Compound & Space group & Functional & avg. Im ε$_{inter}$ for λ from 800 to 2500 nm \\
\hline
Zr2IrSi2 & C2/m & r2SCAN & 25 \\
BaRhZn$_3$ & Imma & r2SCAN & 19 \\
MgAg3Au2 & Cmmm & r2SCAN & 34 \\
SrNbIr & P4/nmm & r2SCAN & 10 \\
TaWGe & P$\bar{6}$2m & r2SCAN & 29 \\
Sc$_5$AuZn$_4$ & P4/mmm & r2SCAN & 18 \\
La$_3$Ni$_4$Sn$_4$ & Immm & r2SCAN & 29 \\
PaCoAl & P$\bar{6}$2m & r2SCAN & 38 \\
LaRu & P63/mmc & r2SCAN & 14 \\
Ni$_2$Pd$_3$Cu & P4/mmm & r2SCAN & 40 \\
LaRu$_2$As$_2$ & P4/nmm & r2SCAN & 27 \\
Sc$_5$SbTe$_4$ & Immm & r2SCAN+rVV10 & 4.4 \\
Ca$_3$AuGe$_3$ & C2/m & r2SCAN & 11 \\
Sn$_3$AsSe$_2$ & I4/mmm & r2SCAN+rVV10 & 31 \\
DyIr3B2 & P6/mmm & r2SCAN & 30 \\
V2C & P-3m1 & r2SCAN & 44 \\
TaCoIr2 & P4/mmm & r2SCAN & 40 \\
LaPd7Bi2 & I4/mmm & r2SCAN & 35 \\
RhPt$_6$Cu$_2$ & P4$_2$/mnm & r2SCAN & 100 \\
ThIrIn$_5$ & P4/mmm & r2SCAN & 24 \\
V$_4$WRu$_5$ & P4/mmm & r2SCAN & 49 \\
VW$_8$Mo$_4$ & R$\bar{3}$m & r2SCAN & 29 \\
TiTaCrRu & P4mm & r2SCAN & 23 \\
Ti6C4Sb & Cmcm & r2SCAN & 31 \\
AuSbSe & Cm & r2SCAN+rVV10 & 21 \\
Ca$_2$Rh$_2$Sn$_3$ & C2/m & r2SCAN & 22 \\
SrRhBi & P21/c & r2SCAN+rVV10 & 27 \\
Rh$_2$GaSn & P4/mmm & r2SCAN & 34 \\
ScNbSi$_2$ & P2/c & r2SCAN & 38 \\
Nb$_2$Au & P4/nmm & r2SCAN & 35 \\
Sc$_2$NbRu$_3$ & Cmmm & r2SCAN & 18 \\
TaNi2Cu & I4/mmm & r2SCAN & 30 \\